DFT results

We ran PET-MAD-S 1.6 (machine-learned potential) on TiRuCN (space group R3m) and found that its cell volume (hexagonal axes, 12 atoms) is 123.8 Å³.

When CaI$_{2}$ (space group Pnnm) is calculated with r²SCAN+rVV10, the cell volume (Z = 2) is 242.8 Å³ and the volume per atom is 40.47 Å³.

When WCrP4 (space group Cm) is calculated with DFT-PBE, the cell volume (12 atoms) is 167.3 Å³.

When MoCuAl (space group I4mm) is calculated with PET-OMAD-S (machine-learned potential), the cell volume is 82.15 Å³ and the number of atoms in the cell is 6.

We ran MS0 on SrPdTl (space group P$\bar{6}$2m) and found that its cell volume is 227.7 Å³ and its number of formula units Z is 3.

When Cs$_{4}$MgCl$_{6}$ (space group R$\bar{3}$c) is calculated with r²SCAN+rVV10, the cell volume (hexagonal axes) is 2266 Å³ and the number of atoms in the cell is 66.

When Mo2PtB2 (space group Immm) is calculated with DFT-PBE, the cell volume is 116.0 Å³ and the number of formula units Z is 2.

We ran DFT-PBEsol on BaCu$_{2}$SnS$_{2}$Se$_{2}$ (space group C2) and found that its cell volume is 383.9 Å³ and its number of formula units Z is 2.

When Cr$_{2}$Rh$_{3}$ (space group I4/mmm) is calculated with SevenNet-l3i5 (machine-learned potential), the cell volume (Z = 2) is 134.6 Å³.

When ordered Cs$_{2}$Te$_{0.5}$Se$_{0.5}$S$_{2}$ (space group Cm) is calculated with SCAN+rVV10, the cell volume (20 atoms) is 700.3 Å³ and the volume per atom is 35.01 Å³.

We ran DFT-PBE on Tb$_{2}$O$_{2}$Te (space group I4/mmm) and found that its cell volume (Z = 2) is 196.7 Å³.

When CsGaTiGeO$_{6}$ (space group C2) is calculated with DFT-r2SCAN, the cell volume (40 atoms) is 888.4 Å³ and the volume per atom is 22.21 Å³.

We ran PET-MAD-S 1.6 (machine-learned potential) on Pt3Cd (space group Pm-3m) and found that its cell volume is 64.42 Å³ and its number of formula units Z is 1.

We ran DFT-HSE06 on SiBCP (space group P3m1) and found that its cell volume (4 atoms) is 44.64 Å³.

When Ta$_{3}$Pd$_{2}$ (space group I4/mmm) is calculated with revTPSS, the cell volume is 164.5 Å³ and the number of formula units Z is 2.

When cubic Laves phase LaAl$_{2}$ (space group Fd$\bar{3}$m) is calculated with DFT (LDA), the cell volume (24 atoms) is 510.5 Å³.